Cs2RbAlCl6 [Fm-3m] by PBEsol -> unit cell volume (Z = 4) 1240 Å³
Cd6Zn6S9Te2Se [P31m] by PBEsol -> unit cell volume 567.5 Å³, number of formula units Z 1
SrMg₃Ga₂ [#191] by r2SCAN -> unit cell volume (6 atoms) 145.1 Å³, volume per atom 24.18 Å³
KAgO [#139] by HSE06 -> unit cell volume (24 atoms) 542.2 Å³
Be4Al5B11O28 [P1] by r2SCAN -> unit cell volume 397.0 Å³, number of atoms in the cell 48
CaLaAsS [#160] by HISS -> unit cell volume (hexagonal axes) 322.3 Å³, number of formula units Z 3
NaAgTiBr₆ [#149] by r2SCAN+rVV10 -> unit cell volume (Z = 1) 254.2 Å³
Ag₂PbS₃ [#36] by HSE06 -> unit cell volume (24 atoms) 617.2 Å³, volume per atom 25.72 Å³
V2Nb3CN4 [Immm] by PBEsol -> unit cell volume (Z = 2) 196.7 Å³, volume per atom 9.833 Å³
zinc blende MgTe by r2SCAN+rVV10 -> unit cell volume 267.8 Å³, number of formula units Z 4
Ag2Tl [Cmcm] by PBEsol -> unit cell volume 234.6 Å³, number of atoms in the cell 12, volume per atom 19.55 Å³
Sr₂SnMoO₆ [#14] by r2SCAN -> unit cell volume 261.6 Å³, number of formula units Z 2, volume per atom 13.08 Å³
V2MoO5 [C2/c] by r2SCAN+U -> unit cell volume 1704 Å³, number of atoms in the cell 160
La₅Si₃O₁₃ [#176] by r2SCAN -> unit cell volume (42 atoms) 598.5 Å³
D022 NbPd₃ by PBEsol -> unit cell volume 119.6 Å³, number of formula units Z 2
LuAgSe₂ [#113] by r2SCAN -> unit cell volume 188.3 Å³, number of atoms in the cell 8, volume per atom 23.54 Å³
Sr₂BiO₂ [#139] by HSE06 -> unit cell volume 237.7 Å³, number of atoms in the cell 10
Ga2AsBi [R3m] by MACE-MPA-0 (machine-learned potential) -> unit cell volume (hexagonal axes) 342.1 Å³, number of atoms in the cell 12
Ta2Nb2C3 [R3m] by PBEsol -> unit cell volume (hexagonal axes, 21 atoms) 255.6 Å³
C28H32HgO9 [C2] by rVV10 -> unit cell volume 1289 Å³, number of atoms in the cell 140
ZrTiZnN [#63] by r2SCAN -> unit cell volume 223.0 Å³, number of formula units Z 4, volume per atom 13.94 Å³
RhAgCu₄ [#123] by r2SCAN+SOC -> unit cell volume 77.14 Å³, number of atoms in the cell 6
Zr₂MoPd [#123] by PBEsol -> unit cell volume (4 atoms) 71.96 Å³
Al₂C [#164] by PBEsol -> unit cell volume (3 atoms) 36.65 Å³
Fe₂Al₉ [#14] by r2SCAN -> unit cell volume (22 atoms) 330.0 Å³
Rh₂CdIn [#225] by r2SCAN -> unit cell volume (16 atoms) 260.5 Å³, volume per atom 16.28 Å³
Ti2MoZn [Fm-3m] by vdW-DF2 -> unit cell volume 265.6 Å³, number of formula units Z 4, volume per atom 16.60 Å³
LiScO₂ [#166] by PBEsol+U -> unit cell volume (hexagonal axes) 147.9 Å³, number of atoms in the cell 12
zinc blende ZnO by PET-OMAD-S+D3(BJ) (machine-learned potential) -> unit cell volume (8 atoms) 92.67 Å³
InGaAl₄P₂Sb₄ [#8] by r2SCAN+SOC -> unit cell volume 646.9 Å³, number of formula units Z 2, volume per atom 26.95 Å³
Hf2AlC MAX phase [P63/mmc] by r2SCAN -> unit cell volume (Z = 2) 132.2 Å³
Nb₂AgCu₃ [#156] by PBEsol -> unit cell volume (6 atoms) 87.23 Å³